First-principles data

CaZnOSe in Pnma was studied in r2SCAN, where its me*[010] equals 0.23 m_0, its effective electron mass in the c direction equals 0.26 m_0 and its electron effective mass along the a axis equals 0.31 m_0.

Within r2SCAN+rVV10, Bi2ErO4I in P4/mmm (remark: 4f moments left out) is found to have a net magnetization of 0.00 Bohr magnetons per atom.

Within PET-OMATPES (a learned potential that was trained on r2SCAN), at its own relaxed structure and not DFT's, CeIr2 in Fd-3m is found to have a heat of formation of -0.85 eV per atom.

T1-Mo5Si3 was studied in rVV10, where its heat of formation equals -0.31 eV per atom. As measured, it has a formation enthalpy of -66 kcal/mol (298 K).